Computed values

[DFT-r2SCAN] Co5 Ni2 [No. 12]: volume of the conventional unit cell = 149.0 Å³, number of formula units Z = 2